{"formula": "SrVNO2", "sg": "P4mm, no. 99", "xc": "PBEsol+U", "cell volume V (Z = 1) [Å³]": 61.53, "volume per atom [Å³]": 12.31}